Calculated properties

## Zn2BrF3 [P21]
r2SCAN, with polar phonons by Feynman's polaron results
effective mass of the large electron polaron: 0.973 mₑ

## TiPdAlAs [No. 31]
DFT-LDA results
remark: doubtful: it includes the strain energy of another functional's geometry
ΔH_f: -0.53 eV/atom